Simulation summary

At the r²SCAN level, Sr3TiGe2O9 (space group P-3m1) shows a vibrational free energy (50 K) of 63 meV/atom, a vibrational free energy (100 K) of 61 meV/atom, a vibrational free energy (200 K) of 52 meV/atom, a vibrational free energy (298 K) of 36 meV/atom, a vibrational free energy (600 K) of -52 meV/atom and a vibrational free energy (1000 K) of -225 meV/atom.

According to r²SCAN, Gd2GeB2O8 (space group Pbcn) has a vibrational free energy (50 K) of 91 meV/atom, a vibrational free energy (100 K) of 90 meV/atom, a vibrational free energy (200 K) of 82 meV/atom, a vibrational free energy (298 K) of 69 meV/atom, a vibrational free energy (600 K) of -2 meV/atom and a vibrational free energy (1000 K) of -148 meV/atom.

According to r²SCAN, magnesium imide (space group P6/m) has a vibrational free energy (50 K) of 141 meV/atom, a vibrational free energy (100 K) of 141 meV/atom, a vibrational free energy (200 K) of 135 meV/atom, a vibrational free energy (298 K) of 125 meV/atom, a vibrational free energy (600 K) of 63 meV/atom and a vibrational free energy (1000 K) of -68 meV/atom.

According to r²SCAN, hexagonal gallium sesquisulfide has a vibrational free energy (50 K) of 42 meV/atom, a vibrational free energy (100 K) of 39 meV/atom, a vibrational free energy (200 K) of 24 meV/atom, a vibrational free energy (298 K) of -1 meV/atom, a vibrational free energy (600 K) of -118 meV/atom and a vibrational free energy (1000 K) of -331 meV/atom.